1. monoclinic O₄WZn₂ in C2/c, point defect Zn_{W}: r²SCAN with HSE06 band edges (remark: further charges may be stable) ZPL energy for hole capture by the -2 charge state 1.19 eV, relaxation energy E_rel (hole capture, initial charge -2) 0.36 eV, mean phonon energy ħω for hole capture at q = -2 39 meV, Huang–Rhys factor (lower bound) for hole capture in the -2 charge state 9.2, classical barrier for nonradiative hole capture in charge state -2 0.48 eV, PL band maximum ħω_max for radiative capture of a VBM hole in charge state -2 0.83 eV
2. monoclinic Ca₅N₆Si₂ in C2/m, point defect S_{N}, Wyckoff site 4i, x = 0.36, y = 0, z = 0.07: r²SCAN with HSE06 band edges ZPL energy for hole capture by the -1 charge state 2.08 eV, relaxation energy E_rel (hole capture, initial charge -1) 1.09 eV, mean phonon energy ħω for hole capture at q = -1 54 meV, classical barrier for nonradiative hole capture in charge state -1 0.23 eV, PL band maximum ħω_max for radiative capture of a VBM hole in charge state -1 0.99 eV, full width at half maximum of the emission band at 300 K for hole capture at charge -1 0.65 eV
3. Ba3ZnON2 in P4/mmm, Zn vacancy: r²SCAN with HSE06 band edges zero-phonon transition energy for electron capture by the q = +3 defect 0.82 eV, relaxation energy E_rel (electron capture, initial charge +3) 0.70 eV, avg. phonon energy (e⁻ capture at q = +3) 103 meV, classical electron capture barrier ΔE_b (initial charge +3) 0.01 eV
4. ScOCl in Pmmn, O on Cl's site: r²SCAN+rVV10 with HSE06 band edges zero-phonon transition energy for electron capture by the q = 0 defect 4.38 eV, relaxation energy E_rel (electron capture, initial charge 0) 1.58 eV, avg. phonon energy (e⁻ capture at q = 0) 54 meV, HR factor S, lower limit (e⁻ capture, charge state 0) 29.3, classical electron capture barrier ΔE_b (initial charge 0) 1.24 eV, E_em (radiative e⁻ capture, initial charge 0) 2.80 eV
5. orthorhombic CdCs₂Se₈Sn₃ in P2₁2₁2₁, point defect Va_{Se}, Wyck. 4a, frac. coords. 0.03 0.87 0.46: r²SCAN+rVV10 with HSE06 band edges (remark: further charges may be stable) zero-phonon transition energy for electron capture by the q = +1 defect 1.71 eV, relaxation energy E_rel (electron capture, initial charge +1) 0.77 eV, avg. phonon energy (e⁻ capture at q = +1) 14 meV, HR factor S, lower limit (e⁻ capture, charge state +1) 54.2, classical electron capture barrier ΔE_b (initial charge +1) 0.29 eV, E_em (radiative e⁻ capture, initial charge +1) 0.94 eV
6. spinel MgS₄Y₂, point defect Zr_{Y}: r²SCAN with HSE06 band edges (remark: further charges may be stable) ZPL energy for hole capture by the 0 charge state 2.21 eV, relaxation energy E_rel (hole capture, initial charge 0) 0.36 eV, mean phonon energy ħω for hole capture at q = 0 38 meV, Huang–Rhys factor (lower bound) for hole capture in the 0 charge state 9.6, classical barrier for nonradiative hole capture in charge state 0 2.36 eV, PL band maximum ħω_max for radiative capture of a VBM hole in charge state 0 1.85 eV
7. BaTi4O9 in Pmmn, Cl on O's site, site 4e at 0.25 0.6 0.94: DFT-HSE06 (remark: further charges may be stable) ZPL energy for hole capture by the 0 charge state 3.80 eV, relaxation energy E_rel (hole capture, initial charge 0) 0.88 eV, mean phonon energy ħω for hole capture at q = 0 85 meV, Huang–Rhys factor (lower bound) for hole capture in the 0 charge state 10.3, classical barrier for nonradiative hole capture in charge state 0 2.43 eV, PL band maximum ħω_max for radiative capture of a VBM hole in charge state 0 2.92 eV
8. BaCuSeF in P4/nmm, Cu on Ba's site: r²SCAN with HSE06 band edges ZPL energy for hole capture by the -2 charge state 1.53 eV, relaxation energy E_rel (hole capture, initial charge -2) 0.20 eV, PL band maximum ħω_max for radiative capture of a VBM hole in charge state -2 1.32 eV, full width at half maximum of the emission band at 300 K for hole capture at charge -2 0.24 eV